Simulation summary

Calculations on YSiHBrF3 in P2/m with an independent-particle absorption spectrum (r2SCAN, shifted to HSE06's gap) yield a theoretical energy of the absorption threshold above the fundamental gap of 0.00 eV, a Δn at 589 nm of 0.292 and a 589 nm refractive index of 1.76. Calculations on W13Mo12Se24S26 in P-6 (gap: HSE06, wavelength: 589, thickness: 500) with an independent-particle absorption spectrum (r2SCAN, shifted to HSE06's gap) yield a theoretical energy of the absorption threshold above the fundamental gap of 0.60 eV, a 589 nm refractive index of 4.20 and a Δn at 589 nm of 1.409.